ordered Mg₀.₅Hg₀.₂₅Cd₀.₂₅Se (I4̄2m, no. 121) by r²SCAN with spin–orbit coupling => undoped thermopower S at 900 K with relaxation time inversely proportional to the DOS -803 μV/K
W7Mo (Im-3m) by r2SCAN meta-GGA => interband ε2 at 0.5 eV 18, interband ε2 at 0.75 eV 28, interband ε2 at 1 eV 19, interband ε2 at 1.25 eV 17, interband ε2 at 1.5 eV 19, interband ε2 at 2 eV 26
WCoRuIr (Pmmm, no. 47) by r2SCAN meta-GGA => EFG Vzz (Ru) 4.17 ×10²¹ V/m², Ru NQCC (absolute value) 46.3 MHz, highest NQR transition frequency for Ru 13.9 MHz
calcium ferrite (CaFe₂O₄) by r²SCAN+U and HSE06 => wavenumber of the highest-lying longitudinal polar phonon 663 cm^-1